r2SCAN+U predicts that triclinic Cu2NiO3 [P-1, no. 2] has a ΔE_f of -0.9 eV per atom.